Simulation summary

DFT-HSE06 gives C on O's site next to W on Hf's site in monoclinic HfO2 [P21/c] (remark: the host may rearrange around C_O–W_Hf(+8); C_O–W_Hf(+8) may not be converged; C_O–W_Hf can rearrange into a lower defect; the host may rearrange around C_O(+6); C_O(+6) may not be converged) a binding energy (Fermi level at the host's own trapped hole's level, energy released on pairing) of -2.53 eV.